Simulation summary

crystal	symmetry	method	remark	result
Pb₄MoWCr₂O₁₂	I4/mmm	DFT (LDA)	not the ground state	unit cell volume 471.4 Å³; number of formula units Z 2
Ni-Cu-Al-In compound Ni₂Cu₂AlIn₃	I4mm	SevenNet-0 (machine-learned potential)	-	unit-cell volume 248.0 Å³; number of formula units Z 2
Hf2ZrNiSi4	Pm	DFT-r2SCAN	-	cell volume V (Z = 1) 130.1 Å³; volume per atom 16.26 Å³
scandium niobium telluride (Sc₄NbTe₄)	C2/m	DFT-r2SCAN	-	cell volume (18 atoms) 469.6 Å³